{"formula": "a-Al0.25Zn0.09Te0.66O1.78", "xc": "r²SCAN with HSE06's shift", "remark": "a learned potential made the glass", "computed optical band gap (Tauc) [eV]": 3.722, "index of refraction (n) for 633 nm light": 2.032}
{"formula": "a-Si0.62B0.32P0.06O1.87", "xc": "r²SCAN with HSE06's shift", "remark": "a learned potential made the glass", "computed optical band gap (Tauc) [eV]": 8.249, "index of refraction (n) for 633 nm light": 1.451}
{"formula": "amorphous Si68Y24Sr8 oxide", "xc": "r²SCAN with HSE06's shift", "remark": "a learned potential made the glass", "computed optical band gap (Tauc) [eV]": 6.564, "index of refraction (n) for 633 nm light": 1.633}
{"formula": "amorphous Sb33Ge17Te50", "xc": "r²SCAN with HSE06's shift", "remark": "a learned potential made the glass; this method failed a lab check: Tauc gap, between like materials", "computed optical band gap (Tauc) [eV]": 0.475}